| formula | symmetry | theory | result |
|---|---|---|---|
| CdHgSeTe | R3m | r²SCAN | cell volume V (hexagonal axes, 12 atoms) 387.7 Å³ |
| FeCoPtNi | Pmmm | revPBE | cell volume V 50.89 Å³; number of atoms in the cell 4 |
| Ba2TiSnO6 | P4/mmm | GGA-PBE | cell volume V (10 atoms) 137.8 Å³ |
| Al3 B1 Ga2 N6 | P3m1 | r²SCAN | cell volume V 120.3 Å³; number of atoms in the cell 12 |
| Sr4Cr3O9 | C2 | r2SCAN+U | cell volume V (Z = 6) 1256 Å³ |
| Co2PtNi | Cmmm | MACE-MPA-0 (machine-learned potential) | cell volume V 99.08 Å³; number of atoms in the cell 8; volume per atom 12.39 Å³ |
| scheelite-type NaIO4 | I41/a | r²SCAN | cell volume V 334.8 Å³; number of atoms in the cell 24 |
| As1 B1 Ga3 N3 | P3m1 | GGA-PBEsol | cell volume V 96.03 Å³; number of atoms in the cell 8 |